Simulation summary

C14H12N2NiO2 (P21/c) by r²SCAN+rVV10 -> nitrogen electric field gradient (V$_{zz}$) -3.17 ×10²¹ V/m², N-site field-gradient asymmetry parameter 0.31, magnitude of C$_{Q}$(N) 1.57 MHz, max. NQR freq. (N) 1.30 MHz, nickel electric field gradient (V$_{zz}$) -15.0 ×10²¹ V/m², Ni-site field-gradient asymmetry parameter 0.70
monoclinic Ag$_{2}$AsSe$_{4}$Y (P2/m, monoclinic) by r²SCAN -> yttrium electric field gradient (V$_{zz}$) 2.51 ×10²¹ V/m², Y-site field-gradient asymmetry parameter 0.08, arsenic electric field gradient (V$_{zz}$) -2.39 ×10²¹ V/m², As-site field-gradient asymmetry parameter 0.19, magnitude of C$_{Q}$(As) 18.0 MHz, max. NQR freq. (As) 9.05 MHz
Hf3Ti3NiSb2 (P-62m) by r²SCAN -> hafnium electric field gradient (V$_{zz}$) 10.2 ×10²¹ V/m², Hf-site field-gradient asymmetry parameter 0.58, magnitude of C$_{Q}$(Hf) 828 MHz, max. NQR freq. (Hf) 171 MHz, titanium electric field gradient (V$_{zz}$) 3.49 ×10²¹ V/m², Ti-site field-gradient asymmetry parameter 0.82
triclinic Mn$_{5}$O$_{24}$P$_{6}$Sn (P1, triclinic) by r²SCAN+U -> tin electric field gradient (V$_{zz}$) -2.22 ×10²¹ V/m², Sn-site field-gradient asymmetry parameter 0.88
hexagonal Al$_{3}$Co$_{2}$CuZr$_{3}$ (P-62m, hexagonal) by r²SCAN -> aluminum electric field gradient (V$_{zz}$) 1.56 ×10²¹ V/m², Al-site field-gradient asymmetry parameter 0.69, magnitude of C$_{Q}$(Al) 5.54 MHz, max. NQR freq. (Al) 1.54 MHz
cubic F$_{19}$Mg$_{6}$Sr$_{4}$ (I23, cubic) by r²SCAN -> strontium electric field gradient (V$_{zz}$) 2.02 ×10²¹ V/m², Sr-site field-gradient asymmetry parameter 0.00, magnitude of C$_{Q}$(Sr) 14.9 MHz, max. NQR freq. (Sr) 2.48 MHz, magnesium electric field gradient (V$_{zz}$) 0.84 ×10²¹ V/m², Mg-site field-gradient asymmetry parameter 0.30
tetragonal FeIrZr$_{4}$ (I422, tetragonal) by r²SCAN -> zirconium electric field gradient (V$_{zz}$) 9.15 ×10²¹ V/m², Zr-site field-gradient asymmetry parameter 0.95, magnitude of C$_{Q}$(Zr) 38.9 MHz, max. NQR freq. (Zr) 10.4 MHz, iron electric field gradient (V$_{zz}$) -4.56 ×10²¹ V/m², Fe-site field-gradient asymmetry parameter 0.00
YMg3Pt2 (C2/m) by r²SCAN -> yttrium electric field gradient (V$_{zz}$) 9.86 ×10²¹ V/m², Y-site field-gradient asymmetry parameter 0.18
tetragonal Ba$_{2}$CrO$_{6}$Sn (I4/mmm, tetragonal) by r²SCAN+U -> barium electric field gradient (V$_{zz}$) 3.87 ×10²¹ V/m², Ba-site field-gradient asymmetry parameter 0.00, magnitude of C$_{Q}$(Ba) 22.1 MHz, max. NQR freq. (Ba) 11.1 MHz, chromium electric field gradient (V$_{zz}$) -6.83 ×10²¹ V/m², Cr-site field-gradient asymmetry parameter 0.00
monoclinic MgCO$_{3}$·3H$_{2}$O (P2$_{1}$/c, monoclinic) by r²SCAN+rVV10 -> magnesium electric field gradient (V$_{zz}$) 0.40 ×10²¹ V/m², Mg-site field-gradient asymmetry parameter 0.72, magnitude of C$_{Q}$(Mg) 1.93 MHz, max. NQR freq. (Mg) 0.534 MHz, carbon electric field gradient (V$_{zz}$) 2.83 ×10²¹ V/m², C-site field-gradient asymmetry parameter 0.09
FrCuUSe3 (Cmcm, #63) by r²SCAN+rVV10 -> francium electric field gradient (V$_{zz}$) 16.2 ×10²¹ V/m², Fr-site field-gradient asymmetry parameter 0.75, copper electric field gradient (V$_{zz}$) -0.60 ×10²¹ V/m², Cu-site field-gradient asymmetry parameter 0.40, magnitude of C$_{Q}$(Cu) 3.19 MHz, max. NQR freq. (Cu) 1.64 MHz
orthorhombic Cl$_{2}$GeTe (Pnna, orthorhombic) by r²SCAN+rVV10 -> germanium electric field gradient (V$_{zz}$) -4.82 ×10²¹ V/m², Ge-site field-gradient asymmetry parameter 0.71, magnitude of C$_{Q}$(Ge) 22.8 MHz, max. NQR freq. (Ge) 3.64 MHz, tellurium electric field gradient (V$_{zz}$) -80.2 ×10²¹ V/m², Te-site field-gradient asymmetry parameter 0.24
RbHg2InI4 (P1) by r²SCAN+rVV10 -> rubidium electric field gradient (V$_{zz}$) -2.05 ×10²¹ V/m², Rb-site field-gradient asymmetry parameter 0.89, magnitude of C$_{Q}$(Rb) 6.61 MHz, max. NQR freq. (Rb) 3.72 MHz, indium electric field gradient (V$_{zz}$) -3.54 ×10²¹ V/m², In-site field-gradient asymmetry parameter 0.69
orthorhombic Cu$_{4}$In (Imma, orthorhombic) by r²SCAN -> indium electric field gradient (V$_{zz}$) 5.82 ×10²¹ V/m², In-site field-gradient asymmetry parameter 0.81, magnitude of C$_{Q}$(In) 109 MHz, max. NQR freq. (In) 17.1 MHz
MnPtZnGa (I-4m2) by r²SCAN -> manganese electric field gradient (V$_{zz}$) 6.70 ×10²¹ V/m², Mn-site field-gradient asymmetry parameter 0.00, magnitude of C$_{Q}$(Mn) 53.5 MHz, max. NQR freq. (Mn) 16.0 MHz, zinc electric field gradient (V$_{zz}$) -2.46 ×10²¹ V/m², Zn-site field-gradient asymmetry parameter 0.00
monoclinic CeN$_{3}$Nb (P2$_{1}$/m, monoclinic) by r²SCAN -> cerium electric field gradient (V$_{zz}$) 21.5 ×10²¹ V/m², Ce-site field-gradient asymmetry parameter 0.74, niobium electric field gradient (V$_{zz}$) -9.97 ×10²¹ V/m², Nb-site field-gradient asymmetry parameter 0.67, magnitude of C$_{Q}$(Nb) 77.2 MHz, max. NQR freq. (Nb) 12.4 MHz